Crystal	Symmetry	Method	Result
lithium barium silver bromide LiBa₂AgBr₆	R3	r2SCAN+SOC	volume of the conventional unit cell (hexagonal axes) 962.4 Å³; number of formula units Z 3
LaInSiSn	Pmmm	r²SCAN	volume of the conventional unit cell 99.85 Å³; number of formula units Z 1; volume per atom 24.96 Å³
Ti2BS	R-3m	r²SCAN	volume of the conventional unit cell (hexagonal axes) 160.3 Å³; number of formula units Z 3
Cr₂V₁₂SiGe	Fm3̄	PBEsol	volume of the conventional unit cell 816.4 Å³; number of formula units Z 4; volume per atom 12.76 Å³